Computed values

orthorhombic Gd2 O1 Se2 (Pnma, No. 62), T = 600 K; r²SCAN; frequency below which heat is carried in 100 nm grains (50%): 51 cm-1; frequency below which heat is carried in 100 nm grains (90%): 155 cm-1
CeThN3H (P3m1); r²SCAN; nearest neighbours (N–H): 1.02 Å; nearest neighbours (Ce–N): 2.18 Å; nearest neighbours (Th–N): 2.40 Å
TiMo2NiP4 (P-3m1); r²SCAN; colour CIELAB (L*): 76; colour CIELAB (a*): -2; colour CIELAB (b*): -2; colour CIELAB (C*): 3
glassy Hf-Ti-Al-O (cation ratio Hf:Ti:Al = 76:13:11); r2SCAN+rVV10 (remark: a learned potential made the glass; this method failed its lab check; its conductivities tend to be low); Allen-Feldman thermal conductivity (100 K): 0.400 W/(m K); Allen-Feldman thermal conductivity (150 K): 0.566 W/(m K); Allen-Feldman thermal conductivity (200 K): 0.696 W/(m K); Allen-Feldman thermal conductivity (250 K): 0.794 W/(m K); Allen-Feldman thermal conductivity (400 K): 0.956 W/(m K); Allen-Feldman thermal conductivity (500 K): 1.01 W/(m K)
Ba5Cr5O14 (P-3m1), Mo substituting for Cr (site 3 of 3), 1 in 5; LDA+U (remark: not the ground state); largest spin moment on one atom: 2.895 μB
orthorhombic N4 Y1 Zr3 (Cmmm, No. 65); r²SCAN; daylight through a 10 nm film: 81 %; width of hyperbolic range: 0.00 eV; mean interband ε2 from 800 to 2500 nm: 7.5
tetragonal As4 Ga2 Mg1 Si1 (I-42m, No. 121), vacant gallium site; r2SCAN with HSE06 band edges (remark: further charges may be stable); zero phonon line (hole capture at charge 0): 0.91 eV; relaxation energy (hole capture at charge 0): 0.46 eV; mean phonon energy (hole capture at charge 0): 16 meV; lower bound on the Huang Rhys factor (hole capture at charge 0): 29.2; classical barrier to nonradiative capture (hole capture at charge 0): 0.11 eV; emission peak if radiative (hole capture at charge 0): 0.45 eV
tetragonal As1 B2 P1 (I-42d, No. 122); r2SCAN + spin-orbit coupling; undoped Seebeck coefficient (a, 600 K): -237 μV/K; undoped Seebeck coefficient (a, 900 K): -113 μV/K; undoped Seebeck coefficient (c, 600 K): 222 μV/K; undoped Seebeck coefficient (c, 900 K): 124 μV/K